First-principles data

formula & symmetry & system & measured & method & result \\
\hline
Ga2AlPAs2 & Cm & - & - & AFQMC & E_coh per atom 3.686 eV atom⁻¹ \\
EuGe2-type barium disilicide & - & under uniaxial strain of -1.2% in the [0001] direction & unstrained BaSi2 (orthorhombic): band gap = 1.3 eV (polycrystal, resistivity vs temperature) & WC & theoretical bandgap 0.00 eV \\
chromium trioxide & Ama2 & chromium-site arsenic (As_Cr) & - & r²SCAN+rVV10 with HSE06 band edges & donor level (+/0) above Ev 1.60 eV; donor level (+/0) below Ec 1.81 eV; acceptor level (0/-) above Ev 2.04 eV; acceptor level (0/-) below Ec 1.37 eV \\
YScAg2Sn2 & P3m1 & - & - & r²SCAN & real permittivity ε′ at 633 nm 4.0; imaginary relative permittivity (2nk) at 633 nm 30 \\
IrPd2 & Cmcm & - & - & r²SCAN & net magnetization 0.00 μB per atom \\
Bi2TeO6 & Aea2 & (001)-plane biaxial strain: +1.5% & - & HSE & theoretical direct gap Eg,dir 2.695 eV \\
Cu3ZnF7 & R3m & - & - & r²SCAN & net magnetization 0.18 μB per atom \\
Ca4GeAs & P4/mmm & - & - & r²SCAN & As 4p orbital occupancy per atom 5.0; occupied As 4p band center relative to the Fermi level -3.16 eV \\